Formula & Space group & System & Method & Result & expt. \\
\hline
Cu2Co3O4 & #29 & - & r2SCAN+U & theoretical smallest direct gap 0.38 eV & - \\
BaTiO3 & #11 & - & DFT (r2SCAN) & effective mass of electrons 3.00 m₀ & BaTiO3 (phase not stated): electron mass 10 m_e (smallest effective mass, slightly oxygen-deficient) \\
BiHgO2Br & #11 & - & r2SCAN+rVV10 & Bi 6s orbital occupancy per atom 1.7; DOS-weighted average of E − E_VBM over occupied Bi 6s states -8.21 eV; Bi 6p orbital occupancy per atom 1.5; DOS-weighted average of E − E_VBM over occupied Bi 6p states -3.20 eV; Hg 5d orbital occupancy per atom 9.9; DOS-weighted average of E − E_VBM over occupied Hg 5d states -5.31 eV & - \\
Sr3Cu2As4 & #12 & - & hybrid DFT (HSE06) & theoretical electronic band gap 0.00 eV & - \\
AgGa32SiBi16P15 & P2 & no spin & r2SCAN+rVV10 & ΔH_f -0.16 eV/atom & - \\
FePd2Pt6 & #136 & - & DFT (r2SCAN) & product of resistivity and electron mean free path along the least favourable axis 9.57 ×10⁻¹⁶ Ω m²; current spin polarisation P 15 % & - \\
V3Ni4Si4 & #71 & - & DFT (r2SCAN) & stiffness matrix element C11 283 GPa; stiffness matrix element C12 113 GPa; stiffness matrix element C13 102 GPa; stiffness matrix element C22 304 GPa; stiffness matrix element C23 92.0 GPa; stiffness matrix element C33 367 GPa & - \\
SrRh2As2 & I4/mmm & - & PBEsol+DMFT & long-time d-shell moment in the paramagnet (maximum over sites) 0.089 μB; largest equal-time local magnetic moment of any d shell 1.208 μB; QP mass enhancement 1.087 & - \\
Co3Sn2 & #62 & - & r2SCAN with spin–orbit coupling & spin-only saturation magnetization μ₀M_s 0.64 T & - \\
NbCoRu & #194 & - & r2SCAN with spin–orbit coupling & orbital contribution to the Nb magnetic moment with spins oriented along the c axis -0.005 μB; Nb orbital moment for magnetization along the a axis -0.003 μB; Co orbital moment for magnetization along the a axis 0.031 μB & - \\
Sr2AgIn8 & #123 & - & DFT (r2SCAN) & Im ε_inter at ħω = 3 eV 6.2; Im ε_inter at ħω = 5 eV 3.9 & - \\
Cu2NiSiS4 & #42 & at 300 K & DFT (r2SCAN) & third- to second-order force ratio F_3/F_2 in percent at classical thermal displacements 21; percent 4-phonon contribution to τ⁻¹ of heat-carrying phonons 11; percentage of lattice thermal conductivity from wave-like tunnelling 2 & - \\